{"compound": "Zr4P3Te", "space_group": "P-6m2", "system": "spin-orbit: if heavy", "method": "the Boltzmann equation for a metal (r²SCAN, scaled by Ziman's formula, with PBEsol's spin-orbit correction)", "phonon-limited electrical resistivity at 77 K from the Ziman formula [μΩ-cm]": 4.34}